First-principles data

[GFN1-xTB (tight binding)] Al₂AsIn₂P₃ (R3m, No. 160): conventional cell volume (hexagonal axes) = 576.7 Å³, number of formula units Z = 3, volume per atom = 24.03 Å³
[MACE-MPA-0 (a learned potential that was trained on PBE), at its own relaxed structure and not DFT's] wurtzite MgTe (P63mc): conventional cell volume (4 atoms) = 138.0 Å³, volume per atom = 34.49 Å³